| crystal | space group | functional | cell volume V [Å³] | number of atoms in the cell |
|---|---|---|---|---|
| ordered Li3OCl0.5Br0.5 | P4/mmm | SevenNet-0 (machine-learned potential) | 123.4 | 10 |